First-principles data

Calculations on Cd2 Li1 Pt3 (#123) with HSE06, intrinsic part, bands filled at 300 K yield a spin Hall conductivity in HSE06 of 411 ħ/e S/cm and a spin Hall conductivity in HSE06 with the spin along its own flow of 12 ħ/e S/cm.